## Mg3NiRu2Sn3 (P-62m)
r²SCAN results
plasma energy: 3.36 eV
Fermi-surface rms average of vF: 4.17 ×10⁵ m/s
electrical resistivity times electron MFP: 19.2 ×10⁻¹⁶ Ω m²
minimum plasma frequency: 2.92 eV
max. plasma freq.: 3.56 eV
product of resistivity and electron mean free path along the most favourable axis: 18.4 ×10⁻¹⁶ Ω m²